Simulation summary

ordered Mg0.5Cd0.25Zn0.25Se (I-42m, tetragonal), Zn vacancy defect (Vac_Zn) / r2SCAN+rVV10 with HSE06 band edges (remark: further charges may be stable) / FWHM at 300 K of the luminescence from electron capture by a centre of charge -1: 0.38 eV
CrSbS4 (C2/m, monoclinic), at 300 K / r2SCAN+rVV10 / intragrain lattice thermal conductivity along a for a grain size of 100 nm: 1.3 W/mK / κL along b in a single 100 nm grain: 17 W/mK / c-axis lattice thermal conductivity of a single 100 nm grain: 11 W/mK
CsAgGa2Cl8 (P-3, trigonal) / r2SCAN+rVV10 / splitting of the top two valence bands: 0.00 eV
(10-1) CaBi2O4 surface (C2/m, monoclinic), O termination above O and Bi, from the bulk band edges / HSE / valence band maximum below the vacuum level: 6.8 eV
ilmenite TiSnO3 / r2SCAN+rVV10 / electron effective mass in the ab plane: 1.9 m_0 / me* along c: 1.7 m_0
cubic TaC(100)/tetragonal Ba2SnO4(001) stack / r2SCAN+rVV10 / shortest distance across the interface: 1.85 Å / interface dipole potential step ΔV: 2.36 eV
BaSrSiSe4 (P2_1/m, monoclinic) / r2SCAN+rVV10 / electron effective mass mn* (density of states): 1.2 m_0 / effective density of states at the conduction band edge at 300 K: 3.4e+19 cm^-3 / spacing of the two lowest CBs: 0.15 eV / hole effective mass mh*: 0.78 m_0 / density of states effective mass of holes: 1.5 m_0 / Nv at 300 K: 4.5e+19 cm^-3
Ca3Nb4O12F2 (R-3m, rhombohedral) / r²SCAN / Nb–O nearest-neighbor distance: 1.97 Å / Ca–F nearest-neighbor distance: 2.20 Å
BaYAgSe3 (Cmcm, orthorhombic) / r²SCAN / high-frequency dielectric constant ε∞ (r2SCAN): 6.58
Bi7RhBr8 (P2_1/c, monoclinic), H interstitial (H_i) / r2SCAN+rVV10, against HSE06's band edges / depth ΔE of the deepest defect level from the closer of Ec and Ev: 0.63 eV / donor level below the CBM: 0.63 eV / acceptor ionisation energy (EA − EV): 0.68 eV / E_f(H_i⁺, EF = E_VBM): 0.56 eV
C32H28F6N8O4Zn (P-1, triclinic) / r2SCAN+rVV10 / K/G: 2.42 / vl: 3.73 km s⁻¹ / transverse sound velocity: 1.93 km s⁻¹ / average sound speed v_avg: 2.16 km s⁻¹ / characteristic Debye temperature Θ: 302 K / amorphous limit of the lattice thermal conductivity: 0.93 W/mK
TaIr–InGaP2(001) interface / r2SCAN with HSE06 band edges (remark: this method failed its lab check) / n-type barrier height: 0.64 eV / p-type barrier height: 1.09 eV
BaRhPdAl5 (Imm2, orthorhombic) / r²SCAN / main component Vzz of the EFG tensor at Ba: 10.2 ×10²¹ V/m² / electric field gradient asymmetry η at the barium nucleus: 0.46 / magnitude of CQ(Ba): 58.4 MHz / highest nuclear quadrupole resonance frequency of barium: 30.2 MHz / main component Vzz of the EFG tensor at Rh: 1.67 ×10²¹ V/m² / electric field gradient asymmetry η at the rhodium nucleus: 0.52
Rh5AgZn6 (Immm) / r²SCAN / elastic stiffness constant C11: 295 GPa / elastic stiffness constant C12: 149 GPa / elastic stiffness constant C13: 95.5 GPa / elastic stiffness constant C22: 236 GPa / elastic stiffness constant C23: 150 GPa / elastic stiffness constant C33: 295 GPa
KNbO3/KTa0.25Nb0.75O3 on KNbO3(001) / a dielectric-dependent hybrid + spin-orbit coupling (remark: this method failed a lab check: barrier for electrons) / Ec(KTa0.25Nb0.75O3) - Ec(KNbO3): 0.081 eV
tristrontium aluminate (I4/mmm, tetragonal), site: Sr1 / an estimate of Ce³⁺'s light (r2SCAN+U ΔSCF and a learned potential's force constants) / estimated Ce³⁺ Stokes shift: 0.23 eV / estimated FWHM of each of the two Ce³⁺ emission bands at 300 K: 213 meV
β-rhenium tetrachloride (P2/c, monoclinic) / r2SCAN+rVV10 / root-mean-square displacement of Re along one axis at 0 K: 0.034 Å / root-mean-square displacement of Cl along one axis at 0 K: 0.059 Å
LaZn2P2 (P-3m1) / r²SCAN / reflectance at 450 nm: 41 % / reflectance at 550 nm: 35 % / reflectance at 633 nm: 31 % / reflectance at 650 nm: 30 %
P63/mmc MnSb(10-10) on Ia-3 La2O3(110) / r2SCAN+rVV10 (remark: this method failed a lab check: work of separation) / work of separation: 1.19 J m⁻²
MnNbO4 (C2/m, monoclinic) / r2SCAN + spin-orbit coupling / magneto-crystalline anisotropy energy density K_MCA: 1.27 MJ/m³ / magnetic anisotropy ΔE: 0.61 meV per magnetic atom
Rb2LiSbCl6 (Fm-3m, cubic) / r2SCAN+rVV10 / K0: 26 GPa
AuIrS2 (R-3m, rhombohedral), +2% uniaxial strain along [0001] / HSE / computed smallest valence-to-conduction band gap at the same k-point: 2.465 eV / strain energy per atom: 6.128 meV atom⁻¹ / σ (uniaxial, tension positive): 5.097 GPa
In4SnSe8 (R3m, rhombohedral) / derived from HSE06, and from the study of doping limits (r2SCAN+rVV10, against HSE06's band edges) / energy difference between the n-type and p-type doping limits: 0.55 eV
Lu(SeO3)F (P2_1/m, monoclinic), H interstitial (H_i), in the growth that favours it most / r2SCAN with HSE06 band edges / formation energy at the VBM for charge state +1: -1.37 eV / formation energy at the VBM for charge state 0: 1.41 eV / formation energy at the VBM for charge state -1: 4.57 eV